crystal	space group	functional	result
Ga3NPBi	P1	PBEsol	cell volume V (Z = 1) 117.1 Å³
alpha-GeSe	-	LDA	cell volume V (Z = 4) 170.1 Å³; volume per atom 21.26 Å³
Ga$_{5}$BN$_{4}$Sb$_{2}$	P3m1, No. 156	optB88-vdW	cell volume V (12 atoms) 192.3 Å³
Y$_{12}$Fe$_{6}$Sn	Im$\bar{3}$, No. 204	r²SCAN	cell volume V (Z = 2) 951.5 Å³
Hf$_{2}$HgC	Cmcm, No. 63	r²SCAN	cell volume V 269.6 Å³; number of atoms in the cell 16; volume per atom 16.85 Å³
SnZnSeTe	R3m	LDA	cell volume V (hexagonal axes) 300.5 Å³; number of atoms in the cell 12
Ca$_{2}$Fe$_{2}$O$_{5}$	Cc, No. 9	PBE+U	cell volume V 460.4 Å³; number of atoms in the cell 36
LaCoO3	P-1	r2SCAN+U	cell volume V (10 atoms) 114.5 Å³; volume per atom 11.45 Å³
TiMo	Pmmn, No. 59	PET-OMAD-S (machine-learned potential)	cell volume V 248.4 Å³; number of atoms in the cell 16
BaCaCuGa	R3m, No. 160	r2SCAN+rVV10	cell volume V (hexagonal axes, Z = 3) 383.7 Å³; volume per atom 31.98 Å³
Sc$_{6}$Mg$_{2}$B$_{8}$F	P3m1, No. 156	r²SCAN	cell volume V 220.0 Å³; number of atoms in the cell 17
4H-Si	P6$_{3}$/mmc, No. 194	LAK	cell volume V (8 atoms) 162.9 Å³
FeSbF$_{8}$	C2/m, No. 12	r²SCAN	cell volume V 269.4 Å³; number of formula units Z 2
KLiCdSe2	P3m1	r2SCAN+rVV10	cell volume V 128.6 Å³; number of formula units Z 1
Fe$_{4}$SbB$_{3}$O$_{10}$	Cm, No. 8	PBE+U	cell volume V (Z = 2) 418.0 Å³
(NH$_{4}$)$_{2}$TiP$_{4}$O$_{13}$	P$\bar{1}$, No. 2	r2SCAN+rVV10	cell volume V (Z = 2) 575.1 Å³; volume per atom 10.27 Å³
Ru$_{4}$HfNbSi$_{4}$	P4/mmm, No. 123	PBEsol	cell volume V (10 atoms) 149.4 Å³
Y$_{2}$Ni$_{6}$B	Fm$\bar{3}$m, No. 225	SevenNet-l3i5 (machine-learned potential)	cell volume V 474.7 Å³; number of formula units Z 4
La$_{4}$Y$_{2}$O$_{9}$	C2/m, No. 12	PBE	cell volume V (30 atoms) 472.6 Å³
LiS8	P-1	rVV10	cell volume V (9 atoms) 193.7 Å³
Hf$_{2}$CN	C2/m, No. 12	PET-MAD-S 1.6 (machine-learned potential)	cell volume V 193.3 Å³; number of atoms in the cell 16
CsBaSr$_{2}$	Fm$\bar{3}$m, No. 225	r2SCAN+rVV10	cell volume V (Z = 4) 1076 Å³
Ti$_{8}$MoWNi$_{6}$	I4/mmm, No. 139	PBEsol	cell volume V 437.6 Å³; number of formula units Z 2; volume per atom 13.68 Å³
Rb2PbAs2	Ibam	HSE06	cell volume V 775.0 Å³; number of atoms in the cell 20
In$_{3}$BN$_{4}$	Pm, No. 6	PBEsol	cell volume V (Z = 2) 203.5 Å³
La2YBiTe2	Imm2	PET-OMat-S (machine-learned potential)	cell volume V 401.3 Å³; number of atoms in the cell 12
PbSnSSe	R3m	PBEsol	cell volume V (hexagonal axes) 311.9 Å³; number of atoms in the cell 12; volume per atom 25.99 Å³
Mg$_{6}$Pt$_{2}$Ag	P$\bar{3}$m1, No. 164	SevenNet-0 (machine-learned potential)	cell volume V 160.7 Å³; number of atoms in the cell 9
BaFeTeO$_{6}$	P312, No. 149	r2SCAN+U	cell volume V 134.5 Å³; number of formula units Z 1; volume per atom 14.95 Å³
BiVSe$_{4}$	Cmcm, No. 63	PBEsol	cell volume V 680.4 Å³; number of atoms in the cell 24
TiNb$_{5}$Mo$_{6}$	Immm, No. 71	PBEsol	cell volume V 387.1 Å³; number of formula units Z 2
Hg$_{2}$B$_{2}$O$_{5}$	P2$_{1}$/m, No. 11	r2SCAN+rVV10	cell volume V (18 atoms) 242.3 Å³